DFT results

Task: estimate the r²SCAN result for monoclinic TbYSi2O7 (C2, #5) (remark: 4f levels left out).
Answer: energy above hull 2 meV/atom and density 4.79 g/cm³

Q: What does r²SCAN give for tetragonal TlBa2LaF8 (I-4m2, #119)?
A: The energy above hull is 32 meV/atom, the cohesive energy is 5.31 eV/atom, the density is 5.59 g/cm³ and the formation energy with spin-orbit coupling is -3.870 eV/atom.

Task: estimate the r²SCAN result for monoclinic Y4CuO7 (C2/m, #12).
Answer: energy above hull 59 meV/atom, cohesive energy 6.65 eV/atom and density 5.71 g/cm³

Task: estimate the r²SCAN result for RhIr(BO3)2 (R-3).
Answer: energy above hull 46 meV/atom, cohesive energy 5.88 eV/atom, density 7.52 g/cm³ and formation energy with spin-orbit coupling -1.690 eV/atom

Task: estimate the r2SCAN+rVV10 result for Tm(NO3)3 (P21/c) (remark: 4f levels left out).
Answer: energy above hull 0.0 meV/atom and density 3.86 g/cm³

Task: estimate the r2SCAN+U result for orthorhombic K2CrOF5 (Cmcm, #63).
Answer: energy above hull 52 meV/atom and density 2.97 g/cm³

Task: estimate the r2SCAN+rVV10 result for triclinic CsAgSb2Cl8 (P-1, #2).
Answer: energy above hull 36 meV/atom, cohesive energy 2.90 eV/atom, density 3.65 g/cm³ and formation energy with spin-orbit coupling -1.228 eV/atom

Q: What does r2SCAN+rVV10 give for triclinic C2H7N11 (P-1, #2)?
A: The energy above hull is 270 meV/atom, the cohesive energy is 4.16 eV/atom and the density is 1.62 g/cm³.

Task: estimate the r2SCAN+rVV10 result for monoclinic Sr2CaUP4 (P2/m, #10).
Answer: energy above hull 86 meV/atom, cohesive energy 4.51 eV/atom, density 4.70 g/cm³ and formation energy with spin-orbit coupling -1.249 eV/atom

Task: estimate the r²SCAN result for UFe4P12 (Im-3).
Answer: energy above hull 0.0 meV/atom, cohesive energy 4.36 eV/atom, density 5.95 g/cm³ and formation energy with spin-orbit coupling -0.544 eV/atom

Task: estimate the r²SCAN result for monoclinic Ba2SrWO6 (C2/m, #12).
Answer: energy above hull 0.0 meV/atom, cohesive energy 6.08 eV/atom, density 6.73 g/cm³ and formation energy with spin-orbit coupling -2.990 eV/atom

Task: estimate the r²SCAN result for cubic Rb2UPuO6 (Fm-3m, #225).
Answer: energy above hull 50 meV/atom, cohesive energy 5.74 eV/atom, density 7.64 g/cm³ and formation energy with spin-orbit coupling -3.054 eV/atom

Task: estimate the r2SCAN+rVV10 result for Al2Po3 (Imm2).
Answer: energy above hull 19 meV/atom, cohesive energy 3.22 eV/atom, density 6.53 g/cm³ and formation energy with spin-orbit coupling -0.145 eV/atom

Q: What does r²SCAN give for rhombohedral Na7PaS6 (R3, #146)?
A: The energy above hull is 51 meV/atom, the cohesive energy is 3.73 eV/atom, the density is 2.86 g/cm³ and the formation energy with spin-orbit coupling is -1.472 eV/atom.

Task: estimate the r²SCAN result for AlS (Imm2).
Answer: energy above hull 74 meV/atom, cohesive energy 4.24 eV/atom and density 2.09 g/cm³

Task: estimate the r²SCAN result for triclinic CuAuF4 (P-1, #2).
Answer: energy above hull 101 meV/atom, cohesive energy 3.15 eV/atom, density 6.66 g/cm³ and formation energy with spin-orbit coupling -1.351 eV/atom